## Ag2Mo2O7 (space group P-1, No. 2), Sr substituting for Ag, lattice site 2i, frac. coords [0.23, 0.73, 0.54]
DFT-HSE06 results
remark: further charges may be stable
transition level above valence band (+1/0): 2.61 eV
transition level below conduction band (+1/0): 0.47 eV

## Fr3KO6Se2 (space group P-3m1, No. 164)
DFT-r2SCAN results
electron effective mass: 3.10 m_e

## BrCoLi5N2 (space group P4/mmm, No. 123)
r2SCAN shifted to the HSE06 gap results
calculated onset above band gap: 0.20 eV
onset of direct absorption at 10 per μm: 3.85 eV
direct absorption at 589 nm: 0.00 per μm
efficiency of an ideal solar cell 0.5 μm thick by direct absorption: 5.7 %

## monoclinic Ga2O3, complex formed by Fe substituting for Ga and Zn substituting for Ga
DFT-HSE06 results
remark: shallow levels aren't counted
highest stable charge: 2 e
lowest stable charge: -1 e

## CuAu-ordered InAlAs2 (space group P-4m2)
r2SCAN + spin-orbit coupling results
undoped conductivity over relaxation time (a, 600 K): 3.5e-05 ×10¹⁸ per Ω m s
undoped conductivity over relaxation time (a, 900 K): 0.0032 ×10¹⁸ per Ω m s
undoped conductivity over relaxation time (c, 600 K): 2e-05 ×10¹⁸ per Ω m s
undoped conductivity over relaxation time (c, 900 K): 0.0018 ×10¹⁸ per Ω m s

## MgMo2O2(PO4)2 (space group P-1)
r2SCAN+U results
highest phonon frequency: 1213 cm-1
highest longitudinal phonon frequency at gamma: 1193 cm-1
mean phonon frequency: 475 cm-1
Debye temperature of the mean phonon frequency: 912 K
widest phonon gap: 201 cm-1
zero point energy: 88.4 meV/atom

## film of W(110) on orthorhombic perovskite-structured CaTiO3(001)
r2SCAN+rVV10 with HSE06 band edges results
electron barrier: 0.07 eV

## chalcopyrite ZnSnAs2 (space group I-42d)
DFT-HSE06 results
calculated band gap: 0.76 eV
observed: band gap = 0.73 eV